Calculated properties

DFT (r2SCAN) run on Cs5Co9CuAs10 [P-1] finished: magnetic moment per formula unit = 0.00 μB
DFT (r2SCAN) run on Ti6CO2 [P-31m] finished: net magnetic moment = 0.00 μB per formula unit
r²SCAN+U run on GaV3O6 [Ia-3] finished: net moment per formula unit = 0.00 μB
r²SCAN+rVV10 run on Sc3ZrO6 [P2_1/m] finished: magnetic moment = 0.00 μB per formula unit
DFT (r2SCAN) run on WCrNi2P4 [Pmmn] finished: total spin moment per formula unit = 0.00 μB
r²SCAN+rVV10 run on In3Sb2Te [Immm] finished: total magnetic moment = 0.00 μB per formula unit
r²SCAN+rVV10 run on K3TiMnFeAs4 [Aem2] finished: net magnetic moment = 0.00 μB/formula unit
r²SCAN+U run on Ba2NiPtO6 [P-3] finished: total spin moment = 0.00 μB per formula unit
TM run on FeIrAs [P-62m] (remark: another spin order may be lower) finished: total magnetic moment = 2.23 μB per formula unit
DFT (r2SCAN) run on La3PdSi3 [Imm2] finished: total magnetic moment per formula unit = 0.65 μB
r²SCAN+rVV10 run on CuTa3S6 [P6322] finished: net moment = 0.00 μB/formula unit
DFT (r2SCAN) run on YNiSn [Pnma] finished: magnetic moment = 0.00 μB per formula unit
PBEsol+SOC run on BaCoTe2O8 [C2/m] (remark: other calculations of this phase find no net moment) finished: magnetic moment per formula unit = 3.00 μB
DFT (r2SCAN) run on SrTiN2 [R-3m] finished: total magnetic moment per formula unit = 0.00 μB
PBEsol+SOC run on Fe3NiSi4 [R3] finished: total spin moment = 1.98 μB per formula unit
DFT (PBE) run on HfV3Si3Ge [Pm] (remark: another spin order may be lower) finished: total spin moment = 0.99 μB/formula unit
DFT (r2SCAN) run on Y3Rh2 [R-3] finished: total spin moment per formula unit = 0.00 μB
DFT (PBE) run on HfRu2Be3 [P6/mmm] finished: total magnetic moment = 0.00 μB per formula unit
DFT (r2SCAN) run on Cr2OSe [P-4m2] (remark: not the ground state) finished: net moment per formula unit = 5.93 μB
DFT (PBEsol) run on Re3FeB4 [Pm] (remark: another spin order may be lower) finished: net magnetic moment = 1.22 μB/formula unit
r²SCAN+U run on FeScO3 [R3m] finished: net magnetic moment = 0.00 μB per formula unit
DFT (PBE) run on K2Mn3S4 [P2/c] finished: net magnetic moment = 0.00 μB per formula unit
DFT (r2SCAN) run on FeCoRh3Sn [I4/mmm] finished: total magnetic moment = 7.42 μB per formula unit
DFT (PBEsol) run on HfCoNiIn [F-43m] finished: total spin moment = 0.29 μB per formula unit
rev-vdW-DF2 run on MgBeNF [R-3m] finished: net moment = 0.00 μB/formula unit
DFT (r2SCAN) run on CuHf [Pm-3m] (remark: doubtful) finished: total spin moment = 0.00 μB per formula unit
DFT (PBEsol) run on Co3Al2Si [P4/mmm] finished: magnetic moment = 1.12 μB per formula unit
DFT (r2SCAN) run on MgSi2O5 [Ima2] finished: net magnetic moment = 0.00 μB per formula unit
DFT (r2SCAN) run on ZrTiZnAl [P4mm] finished: total spin moment = 1.03 μB per formula unit
r²SCAN+rVV10 run on L10 PdPt (remark: the magnetic order is undecided) finished: net magnetic moment = 0.4 μB/formula unit
DFT (r2SCAN) run on BaBiO(BO3) [Pna21] finished: net magnetic moment = 0.00 μB per formula unit
DFT (r2SCAN) run on BaLaCoRuO6 [I-4] (remark: another spin order may be lower) finished: magnetic moment = 6.00 μB per formula unit